Calculated properties

We ran r²SCAN on Au2La3 in I4/mmm, no. 139 and found that its magnetic moment per atom is 0.0 μ_B/atom. When Ir4Ni5W in P-1, no. 2 is calculated with r²SCAN, the magnetic moment per atom is 0.3 μ_B/atom. We ran GGA-PBEsol on BiMnSbO6 in P312, no. 149 and found that its magnetic moment per atom is 0.3 μ_B/atom. When TiLa2N3 in Immm, no. 71 is calculated with r²SCAN, the magnetic moment per atom is 0.0 μ_B/atom. We ran r2SCAN+U on Cr4Cu3CaO12 in Im-3, no. 204 and found that its magnetic moment per atom is 0.0 μ_B/atom. When FeCeI6 in P-31m, no. 162 is calculated with r2SCAN+U+rVV10, the magnetic moment per atom is 0.0 μ_B/atom. We ran r²SCAN on ScLaSb2 in R-3m, no. 166 and found that its magnetic moment per atom is 0.0 μ_B/atom. We ran r2SCAN+rVV10 on Li3P in Pm-3n, no. 223 and found that its magnetic moment per atom is 0.0 μ_B/atom.